DFT results

GGA-PBEsol run on CoNi2Si6 [Cmcm] finished: conventional cell volume (36 atoms) = 457.6 Å³
PET-OMat-S (machine-learned potential) run on VTaLi₂O₆ [R3̄] finished: conventional cell volume (hexagonal axes) = 305.2 Å³, number of formula units Z = 3
r²SCAN run on InCo₂Ho [Pmma] finished: unit cell volume (8 atoms) = 142.7 Å³
r²SCAN run on Bi₅MnLa₃ [P6₃/mcm] finished: volume of the conventional unit cell = 546.1 Å³, number of formula units Z = 2
r2SCAN+rVV10 run on AgBSe2 [I-42d] finished: unit cell volume (Z = 4) = 301.4 Å³, volume per atom = 18.84 Å³
GGA-PBEsol run on Sn₄SSeTe₂ [Pmm2] finished: unit cell volume = 224.3 Å³, number of formula units Z = 1
MACE-MPA-0+D3(BJ) (machine-learned potential) run on Ga₅P₃As₂ [Imm2] finished: unit cell volume = 424.7 Å³, number of atoms in the cell = 20
r²SCAN run on SnGe₅S₆ [P2/m] finished: volume of the conventional unit cell = 244.9 Å³, number of atoms in the cell = 12, volume per atom = 20.41 Å³